Calculated properties

Compound	Space group	Case	Functional	Result
Mn2Ga2S5	P-3m1	-	r2SCAN+rVV10	Mn phonon band center 139 cm⁻¹; Ga phonon band center 179 cm⁻¹; S phonon band center 247 cm⁻¹
trigonal Ba<sub>6</sub>Ru<sub>3</sub>O<sub>12</sub>Cl<sub>2</sub>	No. 164	-	r2SCAN + spin-orbit coupling	MCA constant -1.15 MJ/m³; magneto-crystalline anisotropy energy E<sub>MCA</sub> -1.1 meV per magnetic atom
delta1-MoN	-	dilute tantalum substitutional on molybdenum (Ta<sub>Mo</sub>)	r2SCAN	ΔH<sub>sol</sub> at saturation -0.25 eV; volume change 1.5 Å³ per solute atom
monoclinic Cs<sub>2</sub>Ag<sub>2</sub>Se<sub>3</sub>	No. 15	-	r2SCAN+rVV10	d<sub>NN</sub>(Se–Se) 2.48 Å; minimum silver–selenium bond distance d<sub>min</sub> 2.49 Å; minimum cesium–selenium bond distance d<sub>min</sub> 3.61 Å
Mg3Ir3CuGa2	P-62m	-	r2SCAN	real part of the dielectric function at 633 nm -4.3; imaginary part of the relative permittivity at 633 nm 15
Ag2(SH)Cl	P4mm	-	r2SCAN+rVV10	m*<sub>DOS</sub> (electrons) 0.40 m_e; conduction band effective density of states N<sub>c</sub> at 300 K 6.5e+18 per cm³; gap to the next-higher conduction band 0.78 eV; effective mass of holes 0.93 m_e; density of states effective mass of holes 1.5 m_e; N<sub>v</sub> at 300 K 4.7e+19 per cm³
Nb3TaRu4	P4/mmm	-	MACE-MPA-0 (machine-learned potential)	modulus of rigidity (Hill average) 59.42 GPa; E<sub>VRH</sub> 161.4 GPa; elastic stiffness constant C<sub>11</sub> 310.4 GPa; elastic stiffness constant C<sub>12</sub> 111.0 GPa; elastic stiffness constant C<sub>13</sub> 132.4 GPa; elastic stiffness constant C<sub>33</sub> 343.4 GPa
Ag2InGaO4	P-3m1	-	r2SCAN	low-frequency dielectric constant 10.0